{"compound": "4Ha-NbSe₂", "method": "r2SCAN+rVV10", "worst-axis ρ0λ [×10⁻¹⁶ Ω m²]": 202, "spin polarization of the current [%]": 31}
{"compound": "LaMg₂Pd₉", "space_group": "#123", "method": "r2SCAN meta-GGA", "worst-axis ρ0λ [×10⁻¹⁶ Ω m²]": 15.5}
{"compound": "Ba2Cu2Ga", "space_group": "Immm", "method": "r2SCAN meta-GGA", "worst-axis ρ0λ [×10⁻¹⁶ Ω m²]": 24.0}
{"compound": "La₂YAl₂", "space_group": "#127", "method": "r2SCAN meta-GGA", "worst-axis ρ0λ [×10⁻¹⁶ Ω m²]": 22.4}
{"compound": "Pd₆AgSn", "space_group": "#123", "method": "r2SCAN meta-GGA", "worst-axis ρ0λ [×10⁻¹⁶ Ω m²]": 10.9}
{"compound": "Au₃InSb₂", "space_group": "#139", "method": "r2SCAN meta-GGA", "worst-axis ρ0λ [×10⁻¹⁶ Ω m²]": 34.2}
{"compound": "Sc₂Au₆Zn", "space_group": "#136", "method": "r2SCAN meta-GGA", "worst-axis ρ0λ [×10⁻¹⁶ Ω m²]": 19.6}
{"compound": "LiRhSn₄", "space_group": "#140", "method": "r2SCAN meta-GGA", "worst-axis ρ0λ [×10⁻¹⁶ Ω m²]": 55.9}
{"compound": "K₅OCl", "space_group": "#15", "method": "r2SCAN+rVV10", "worst-axis ρ0λ [×10⁻¹⁶ Ω m²]": 160}
{"compound": "Zr₂Ni₂Ga", "space_group": "#71", "method": "r2SCAN meta-GGA", "worst-axis ρ0λ [×10⁻¹⁶ Ω m²]": 17.3}
{"compound": "NiCuZn₆", "space_group": "#139", "method": "r2SCAN meta-GGA", "worst-axis ρ0λ [×10⁻¹⁶ Ω m²]": 14.5}
{"compound": "Sc2Pt4Si3", "space_group": "Cmce", "method": "r2SCAN meta-GGA", "worst-axis ρ0λ [×10⁻¹⁶ Ω m²]": 26.5}
{"compound": "ScAl₂", "space_group": "#194", "method": "r2SCAN meta-GGA", "worst-axis ρ0λ [×10⁻¹⁶ Ω m²]": 15.9}
{"compound": "Zr₅TaSi₄", "space_group": "#83", "method": "r2SCAN meta-GGA", "worst-axis ρ0λ [×10⁻¹⁶ Ω m²]": 15.9}
{"compound": "SrCu₂Al₂", "space_group": "#139", "method": "r2SCAN meta-GGA", "worst-axis ρ0λ [×10⁻¹⁶ Ω m²]": 16.4}
{"compound": "Pd₈Bi₂Se", "space_group": "#12", "method": "r2SCAN meta-GGA", "worst-axis ρ0λ [×10⁻¹⁶ Ω m²]": 30.3}
{"compound": "YZr₂Si₂", "space_group": "#127", "method": "r2SCAN meta-GGA", "worst-axis ρ0λ [×10⁻¹⁶ Ω m²]": 17.2}
{"compound": "Y₂Pt₄GaGe₃", "space_group": "#115", "method": "r2SCAN meta-GGA", "worst-axis ρ0λ [×10⁻¹⁶ Ω m²]": 27.6}
{"compound": "Sr₃Zn₃Al₈", "space_group": "#71", "method": "r2SCAN meta-GGA", "worst-axis ρ0λ [×10⁻¹⁶ Ω m²]": 24.8}
{"compound": "ScPt2Au", "space_group": "P4/mmm", "method": "r2SCAN meta-GGA", "worst-axis ρ0λ [×10⁻¹⁶ Ω m²]": 62.9}
{"compound": "Y2Ni3Si2", "space_group": "C2/m", "method": "r2SCAN meta-GGA", "worst-axis ρ0λ [×10⁻¹⁶ Ω m²]": 22.9}
{"compound": "ZrTiNb₃", "space_group": "#63", "method": "r2SCAN meta-GGA", "worst-axis ρ0λ [×10⁻¹⁶ Ω m²]": 10.8}
{"compound": "Ta₄NiGa", "space_group": "#124", "method": "r2SCAN meta-GGA", "worst-axis ρ0λ [×10⁻¹⁶ Ω m²]": 31.9}
{"compound": "YNiPtGa", "space_group": "#186", "method": "r2SCAN meta-GGA", "worst-axis ρ0λ [×10⁻¹⁶ Ω m²]": 15.0}
{"compound": "Sr₂Ir₃PdSi₄", "space_group": "#115", "method": "r2SCAN meta-GGA", "worst-axis ρ0λ [×10⁻¹⁶ Ω m²]": 51.9}
{"compound": "Y₂Co₁₅Al₂", "space_group": "#166", "method": "r2SCAN meta-GGA", "worst-axis ρ0λ [×10⁻¹⁶ Ω m²]": 16.4, "spin polarization of the current [%]": 70}
{"compound": "SmPtGe", "space_group": "#62", "method": "r2SCAN meta-GGA", "worst-axis ρ0λ [×10⁻¹⁶ Ω m²]": 26.9}
{"compound": "Y₆ZnTe₃Se₂", "space_group": "#12", "method": "r2SCAN+rVV10", "worst-axis ρ0λ [×10⁻¹⁶ Ω m²]": 43.8}
{"compound": "La2Pd3CuZn4", "space_group": "P-4m2", "method": "r2SCAN meta-GGA", "worst-axis ρ0λ [×10⁻¹⁶ Ω m²]": 19.8}
{"compound": "TiZnGa₂", "space_group": "#123", "method": "r2SCAN meta-GGA", "worst-axis ρ0λ [×10⁻¹⁶ Ω m²]": 14.5}
{"compound": "Pd₄AuIn", "space_group": "#12", "method": "r2SCAN meta-GGA", "worst-axis ρ0λ [×10⁻¹⁶ Ω m²]": 11.3}
{"compound": "LaFeCoB₂", "space_group": "#119", "method": "r2SCAN meta-GGA", "worst-axis ρ0λ [×10⁻¹⁶ Ω m²]": 26.4}